- BaAu2H4 in P6/mmm: r2SCAN meta-GGA net magnetization 0.00 μ_B/atom
- Ga$_{2}$H$_{3}$P$_{3}$SeZn in Cmc2$_{1}$, No. 36: r2SCAN meta-GGA net magnetization 0.00 μ_B/atom
- K$_{2}$Li$_{4}$Te$_{5}$ in Immm, No. 71: r2SCAN meta-GGA net magnetization 0.00 μ_B/atom
- I3LaPbSr2 in P4/mmm: r2SCAN+rVV10 net magnetization 0.00 μ_B/atom
- Ni$_{2}$Si$_{2}$Th in I4/mmm, No. 139: r2SCAN meta-GGA net magnetization 0.00 μ_B/atom
- NiPTi in Pnma, No. 62: r2SCAN meta-GGA net magnetization 0.00 μ_B/atom
- LuRh3H4 in Pm-3m: GGA-PBE net magnetization 0.00 μ_B/atom
- LiMnO$_{4}$V in Pc, No. 7: r2SCAN+U net magnetization 0.00 μ_B/atom
- CuSe$_{2}$Tl in I$\bar{4}$2d, No. 122: r2SCAN+rVV10 net magnetization 0.00 μ_B/atom
- tetradymite-type Bi$_{2}$SeTe$_{2}$ in R$\bar{3}$m, No. 166: r2SCAN+D4 net magnetization 0.00 μ_B/atom
- B$_{2}$Co$_{3}$Sc in P6/mmm, No. 191: GGA-PBEsol net magnetization 0.00 μ_B/atom
- CaHI in P4/nmm, No. 129: rev-vdW-DF2 net magnetization 0.00 μ_B/atom
- Al$_{2}$Mn$_{7}$ in P4$_{2}$/mnm, No. 136: r2SCAN meta-GGA (remark: the magnetic order is undecided) net magnetization 0.00 μ_B/atom
- F$_{5}$SbSr in Pbcm, No. 57: r2SCAN+rVV10 net magnetization 0.00 μ_B/atom
- CsF$_{6}$P in R$\bar{3}$, No. 148: r2SCAN0 net magnetization 0.00 μ_B/atom
- Os3Ge7 in Im-3m: r2SCAN meta-GGA net magnetization 0.00 μ_B/atom
- Y2TiSiO7 in Cm: PBE0 net magnetization 0.00 μ_B/atom
- FrLaO$_{2}$ in P6$_{3}$/mmc, No. 194: r2SCAN meta-GGA net magnetization 0.00 μ_B/atom
- ordered AgI$_{0.5}$Cl$_{0.5}$ in R32, No. 155: r2SCAN meta-GGA net magnetization 0.00 μ_B/atom
- CsMnScSe$_{3}$ in Cmcm, No. 63: r2SCAN+rVV10 net magnetization 0.00 μ_B/atom
- BCsS$_{6}$Sn$_{2}$ in P1, No. 1: r2SCAN meta-GGA net magnetization 0.00 μ_B/atom
- TmPd4In3 in Im-3m: GGA-PBE (remark: 4f moments left out) net magnetization 0.00 μ_B/atom
- KO$_{8}$Sr$_{5}$Ta in I4mm, No. 107: r2SCAN meta-GGA net magnetization 0.00 μ_B/atom
- V$_{3}$HC$_{2}$O$_{2}$ in P$\bar{3}$m1, No. 164: GGA-PBE net magnetization 0.00 μ_B/atom